Formula & Symmetry & Theory & Result \\
\hline
K2UBrCl6 & No. 1 & r2SCAN+U & average QTAIM atomic volume of K 22.6 Å3; average QTAIM atomic volume of U 17.4 Å3; average QTAIM atomic volume of Br 50.0 Å3; average QTAIM atomic volume of Cl 34.6 Å3 \\
CuAg2Au & No. 139 & DFT-r2SCAN & average QTAIM atomic volume of Cu 11.6 Å3; average QTAIM atomic volume of Ag 16.2 Å3; average QTAIM atomic volume of Au 19.5 Å3 \\
Pt12In3Al & P4/mmm & DFT-r2SCAN & average QTAIM atomic volume of Pt 17.5 Å3; average QTAIM atomic volume of In 12.7 Å3; average QTAIM atomic volume of Al 5.1 Å3 \\
K6BrF5 & No. 12 & DFT-r2SCAN & average QTAIM atomic volume of K 20.4 Å3; average QTAIM atomic volume of Br 39.8 Å3; average QTAIM atomic volume of F 19.5 Å3 \\
LaAuZnAl2 & I-4m2 & DFT-r2SCAN & average QTAIM atomic volume of La 23.0 Å3; average QTAIM atomic volume of Au 30.4 Å3; average QTAIM atomic volume of Zn 20.5 Å3; average QTAIM atomic volume of Al 14.5 Å3 \\
Zr4Au2In5 & P2/m & DFT-r2SCAN & average QTAIM atomic volume of Zr 16.8 Å3; average QTAIM atomic volume of Au 23.1 Å3; average QTAIM atomic volume of In 24.2 Å3 \\
Li4ZnCl6 & No. 9 & DFT-r2SCAN & average QTAIM atomic volume of Li 3.9 Å3; average QTAIM atomic volume of Zn 12.1 Å3; average QTAIM atomic volume of Cl 35.2 Å3 \\
KTlSeO3 & No. 164 & DFT-r2SCAN & average QTAIM atomic volume of K 18.6 Å3; average QTAIM atomic volume of Tl 30.1 Å3; average QTAIM atomic volume of Se 18.5 Å3; average QTAIM atomic volume of O 16.7 Å3 \\
Sr3LaPd4 & No. 123 & DFT-r2SCAN & average QTAIM atomic volume of Sr 19.5 Å3; average QTAIM atomic volume of La 21.5 Å3; average QTAIM atomic volume of Pd 30.9 Å3 \\
YMg5Ag2 & Immm & DFT-r2SCAN & average QTAIM atomic volume of Y 19.9 Å3; average QTAIM atomic volume of Mg 12.0 Å3; average QTAIM atomic volume of Ag 46.8 Å3 \\
Ni4Rh3Ir & No. 12 & DFT-r2SCAN & average QTAIM atomic volume of Ni 10.3 Å3; average QTAIM atomic volume of Rh 14.3 Å3; average QTAIM atomic volume of Ir 16.1 Å3 \\
NaCoHP2O7 & P1 & r2SCAN+U & average QTAIM atomic volume of Na 8.8 Å3; average QTAIM atomic volume of Co 9.4 Å3; average QTAIM atomic volume of H 1.1 Å3; average QTAIM atomic volume of P 2.8 Å3; average QTAIM atomic volume of O 14.9 Å3 \\